Computed values

r2SCAN+U run on thorium molybdenum oxide (Th2Mo2O7) in Fd-3m, cubic finished: net moment = 0.00 μB per atom
r2SCAN+rVV10 shifted to the HSE06 gap run on C22H8F8 in P-1, triclinic finished: refractive index at long wavelengths = 1.88, electronic permittivity = 3.52, refractive index at 589 nm = 1.97, birefringence at long wavelengths = 0.670, birefringence at 589 nm = 0.802, Abbe number = 12
r2SCAN meta-GGA run on NbRuPd2 in Pmma finished: absorption of a small sphere in water (400 to 700 nm) = 8.0 μm²/μm³, absorption of a small sphere in water (700 to 1350 nm) = 3.1 μm²/μm³
r2SCAN meta-GGA run on Ba2(TeO2)(TeO3) in Pm, monoclinic finished: elastic constant (C44) = 14.8 GPa, elastic constant (C55) = 14.8 GPa, elastic constant (C66) = 19.4 GPa, elastic constant (C15) = 3.4 GPa, elastic constant (C25) = 0.1 GPa, elastic constant (C35) = 4.0 GPa
r2SCAN+rVV10 shifted to the HSE06 gap run on LiBiGe3Te5 in R3m, rhombohedral finished: calculated onset above band gap = 0.10 eV, onset of direct absorption at 10 per μm = 1.39 eV, direct absorption at 589 nm = 100 per μm, efficiency of an ideal solar cell 0.5 μm thick by direct absorption = 29.6 %
r2SCAN+U+rVV10 run on cobalt gold fluoride (CoAuF6) in P-1, triclinic finished: mean on site force constant (Co) = 360 N/m, mean on site force constant (Au) = 543 N/m, mean on site force constant (F) = 154 N/m
r2SCAN meta-GGA run on NbPt12Zn3 intermetallic in P4/mmm, tetragonal finished: unscreened plasma energy of free electrons = 4.15 eV, least unscreened plasma energy over polarisations = 3.27 eV, plasmonic quality −ε1/ε2 at 633 nm = 0.13, sunlight absorbed by an opaque piece = 36 %, daylight through a 10 nm film = 13 %, width of hyperbolic range = 0.00 eV
r2SCAN+rVV10 run on Cs2KHTe in P4/mmm, tetragonal finished: electron density of states mass = 0.46 m_e, effective density of conduction states at 300 K = 7.8e+18 per cm³, distance to the next conduction band = 1.21 eV, hole mass = 0.84 m_e, hole density of states mass = 0.93 m_e, effective density of valence states at 300 K = 2.3e+19 per cm³
r2SCAN with HSE06 band edges run on hafnium zirconium oxide (HfZrO4) in P-1, triclinic, F_O, 2i site at (0.43, 0.17, 0.34) (remark: further charges may be stable) finished: transition level above valence band (+1/0) = 4.88 eV, transition level below conduction band (+1/0) = 0.50 eV
BEEF-vdW run on Ag2HgSnS3Se in Cm, monoclinic, -1% uniaxial strain parallel to [010] (remark: without LO-TO splitting) finished: top optical phonon = 304 cm⁻¹
r2SCAN meta-GGA run on Y3Sc2Rh3 in Cmcm finished: net moment = 0.00 μB per atom
r2SCAN meta-GGA run on zirconium platinum indium antimonide (Zr2Pt2InSb) in I-42d, tetragonal finished: mean electron mass = 0.95 electron masses
phonons alone in r2SCAN, at 300 K run on palladium indium telluride (Pd8InTe2) in C2/m, monoclinic finished: mean free path of electrons at 300 K in r2SCAN = 9.2 nm
r2SCAN meta-GGA run on Ti2IrPdGa2 intermetallic in P-6m2, hexagonal finished: field gradient Vzz (Ti) = -2.48 ×10²¹ V/m², field gradient's asymmetry (Ti) = 0.05, quadrupole coupling size (Ti) = 14.8 MHz, highest NQR line (Ti) = 3.17 MHz, field gradient Vzz (Pd) = 10.0 ×10²¹ V/m², field gradient's asymmetry (Pd) = 0.00
DFT-LDA run on hafnium titanium nitride (HfTi2N3) in P4/nmm, tetragonal, S_N (next to 6 Ti), 1 of 24 replaced finished: density of states within about 0.4 eV of the Fermi level = 0.391 states/eV per atom
r2SCAN meta-GGA run on scandium hafnium nitride (ScHf2N2) in Immm, orthorhombic finished: calculated band gap with spin-orbit coupling = 0.00 eV
SevenNet-l3i5 (machine-learned potential) run on potassium titanium tantalum oxide (K2TiTaO6) in Fm-3m, cubic finished: energy of formation = -2.45 eV per atom
HSE06 hybrid DFT run on Ba2Bi2O5 in P21/c finished: calculated least direct gap = 3.00 eV, calculated band gap with spin-orbit coupling = 2.81 eV
r2SCAN meta-GGA run on K3Cr(O2)4 in I-42m finished: bulk over shear modulus = 1.97, longitudinal sound speed = 4.82 km/s, transverse sound speed = 2.65 km/s, mean sound speed = 2.96 km/s, Debye temperature = 364 K, minimum lattice thermal conductivity = 0.97 W/(m K)
r2SCAN+rVV10 run on Fm-3m ZrN(100) on Pmc21 AlGaN2(010) [wurtzite (10-10)] finished: shortest distance across = 2.23 Å, interface dipole = -2.11 eV
r2SCAN meta-GGA run on CaLa2Cu9 intermetallic in R-3m, rhombohedral finished: mean Bader charge (Ca) = 1.40 e, mean Bader charge (La) = 1.12 e, mean Bader charge (Cu) = -0.41 e
r2SCAN meta-GGA run on lanthanum yttrium oxide (La3YO6) in Ia-3, cubic finished: density = 5.70 g/cm³, cohesive energy = 7.00 eV/atom
SevenNet-0 (machine-learned potential) run on UZnGa intermetallic in P6_3/mmc, hexagonal finished: shear modulus (Hill average) = 32.17 GPa, Young's modulus (Hill average) = 86.18 GPa, elastic constant C11 = 129.9 GPa, elastic constant C12 = 83.80 GPa, elastic constant C13 = 62.93 GPa, elastic constant C33 = 127.6 GPa
r2SCAN+rVV10 run on P-3m1 ZrSe2(0001) on I-42d AgGaS2(110) finished: work of separation = 0.229 J/m², shortest distance across = 3.29 Å, interface dipole = 0.0394 eV